Computed values

NiAs2O4 (space group P4_2/mbc) / r2SCAN+U / cell volume V (28 atoms): 385.3 Å³
Pb3SSe2 (space group C2/c) / HSE / cell volume V: 682.1 Å³ / number of formula units Z: 4 / volume per atom: 28.42 Å³